Q: What does r2SCAN give for La3Rh2Ag2Ge4 (space group Immm)?
A: The energy above hull is 36 meV/atom, the cohesive energy is 4.79 eV/atom, the states at Fermi level is 0.59 per eV per atom, the unenhanced Sommerfeld coefficient is 15.3 mJ/(mol K²) and the density is 7.91 g/cm³.

Task: estimate the r2SCAN result for Ta2Nb2C3 (space group #12).
Answer: energy above hull 31 meV/atom, cohesive energy 8.05 eV/atom, states at Fermi level 0.39 per eV per atom, unenhanced Sommerfeld coefficient 6.37 mJ/(mol K²), density 11.1 g/cm³ and formation energy with spin-orbit coupling -0.675 eV/atom

Task: estimate the r2SCAN result for Mg3Ni20P6 (space group #225).
Answer: vibrational entropy (50 K) 49 J/(mol K), vibrational entropy (100 K) 209 J/(mol K), vibrational entropy (200 K) 525 J/(mol K), vibrational entropy (298 K) 768 J/(mol K), vibrational entropy (600 K) 1241 J/(mol K) and vibrational entropy (1000 K) 1604 J/(mol K)

Task: estimate the PBEsol+DMFT result for Ti2PbN (space group #166).
Answer: electronic heat capacity coefficient γ 6.264 mJ/(mol K²)